DFT results

When orthorhombic Na2PaI6 (Pnnm) is calculated with r2SCAN+rVV10, the cell volume V (18 atoms) is 727.0 Å³.
When orthorhombic BaPdSe (Cmcm) is calculated with DFT-r2SCAN, the cell volume V (12 atoms) is 334.6 Å³.
We ran r2SCAN+D3(BJ) on orthorhombic AlB5N3P3 (Amm2) and found that its cell volume V (24 atoms) is 350.2 Å³ and its volume per atom is 14.59 Å³.
When triclinic Zn29SiTe24S6 (P1) is calculated with HSEsol, the cell volume V is 1561 Å³ and the number of atoms in the cell is 60.
We ran DFT-r2SCAN on triclinic Cs5Mo4O13(OH)3 (P1) and found that its cell volume V is 592.8 Å³ and its number of formula units Z is 1.
When hexagonal LiRh (P-6m2) is calculated with DFT-PBE, the cell volume V (2 atoms) is 26.78 Å³.
We ran DFT-PBEsol on NbCu2Al (P4/mmm) and found that its cell volume V is 54.66 Å³ and its number of atoms in the cell is 4.
When Ca2(CN2)Te (P2/m) is calculated with r2SCAN+rVV10, the cell volume V is 119.6 Å³ and the number of formula units Z is 1.
When Sc5Co2 (C2/c) is calculated with DFT-r2SCAN, the cell volume V is 549.4 Å³ and the number of formula units Z is 4.
When Sr2YbSi3O9 (C2/c) is calculated with HSEsol, the cell volume V is 850.8 Å³ and the number of formula units Z is 4.
When RhCu3 (Cmme) is calculated with DFT-PBEsol, the cell volume V is 197.4 Å³, the number of atoms in the cell is 16 and the volume per atom is 12.34 Å³.
When orthorhombic Ba3AlSb3 (Cmce) is calculated with DFT-r2SCAN, the cell volume V is 2195 Å³ and the number of formula units Z is 8.